DFT results

ZnBiF6 (zinc bismuth fluoride) (R-3) | GGA-PBEsol | cell volume V (hexagonal axes, Z = 3) 388.0 Å³
scheelite-type CsTcO4 (I41/a) | r²SCAN | volume of the conventional unit cell 510.7 Å³ | number of atoms in the cell 24 | volume per atom 21.28 Å³
Sm3MnAlS7 (samarium manganese aluminum sulfide) (P63) | r²SCAN | volume of the unit cell (24 atoms) 517.9 Å³
Tl2HgSnSe4 (thallium mercury tin selenide) (I-42m) | r²SCAN+rVV10 | conventional cell volume 446.9 Å³ | number of formula units Z 2
intermetallic Ti2PtAl (I4/mmm) | EAM (force field) (remark: doubtful: it relaxed to a cell whose proportions differ from the given one's by over 8%) | cell volume 132.1 Å³ | number of atoms in the cell 8
MgGa2GeN4 (P-42m) | r²SCAN | volume of the unit cell (Z = 1) 92.08 Å³
Ru2Co2NiSi10 (R3m) | CHGNet 0.3.0 (machine-learned potential) | volume of the unit cell (hexagonal axes, Z = 3) 623.5 Å³
BaLaScZrO6 (C2/m) | r²SCAN | unit cell volume 560.8 Å³ | number of atoms in the cell 40 | volume per atom 14.02 Å³
VHI (P63/mmc) | SevenNet-0 (machine-learned potential) | unit cell volume 139.3 Å³ | number of atoms in the cell 6 | volume per atom 23.22 Å³
lithium tetraiodoaluminate (I41md) | PBE+D3(BJ) | unit cell volume 1745 Å³ | number of atoms in the cell 48 | volume per atom 36.36 Å³
cassiterite (tin dioxide) | rev-vdW-DF2 | unit cell volume 74.39 Å³ | number of formula units Z 2
tricopper antimonide (P63/mmc) | r²SCAN+SOC | unit cell volume (8 atoms) 116.6 Å³
CdSnO2 (cadmium tin oxide) (R3m) | MACE-MPA-0 (machine-learned potential) | unit-cell volume (hexagonal axes) 203.3 Å³ | number of formula units Z 3 | volume per atom 16.95 Å³
Br2CaCl2InTl (Cm) | optPBE-vdW | unit cell volume (Z = 2) 453.8 Å³
EuRh3Ge7 (europium rhodium germanide) (R-3c) | r²SCAN | cell volume V (hexagonal axes, Z = 6) 1123 Å³
In2AlPSb2 (P3m1) | PET-OMat-S (machine-learned potential) | volume of the unit cell 185.3 Å³ | number of atoms in the cell 6